crystal, space group, theory, ε_s (AMSET input), effective polar-mode energy E_po [meV]
CuPt-ordered GaInP₂, "R3m, #160", phonons at Γ and the response to a field (r²SCAN), 12.3, 44
BaP₂Si, "C2/c, #15", phonons at Γ and the response to a field (r²SCAN+rVV10), 21.7, 17
Te₃ThTl₂, "C2/m, #12", phonons at Γ and the response to a field (r²SCAN+rVV10), 20.2, 14
Zn2Sn2AsP3, C2, phonons at Γ and the response to a field (r²SCAN), 13.5, 38